Computed values

According to LDA, Sc₂Sn₂Te₅ [P-3m1] has a volume of the unit cell (9 atoms) of 263.5 Å³.
At the r2SCANh level, Ba2Y2O5 [C2/m] shows a unit cell volume (18 atoms) of 311.0 Å³ and a volume per atom of 17.28 Å³.
At the r2SCAN+rVV10 level, MnCo2FeN [P4/mmm] shows a unit cell volume of 53.44 Å³ and a number of formula units Z of 1.
According to SevenNet-0 (machine-learned potential), Ti₃ZrO₈ [P-4m2] has a unit cell volume of 150.5 Å³, a number of formula units Z of 1 and a volume per atom of 12.54 Å³.
According to r2SCAN, V4In2CO [P-3m1] has a unit cell volume (Z = 1) of 108.4 Å³.
According to r2SCAN, V₁₀ScZr [C2/m] has a volume of the conventional unit cell of 355.6 Å³ and a number of formula units Z of 2.
According to LDA, cubic SnCsBr₃ has a cell volume V (5 atoms) of 186.6 Å³.
At the AM05 level, AlGa₃N₄ [R3m] shows a cell volume (hexagonal axes) of 267.0 Å³ and a number of formula units Z of 3.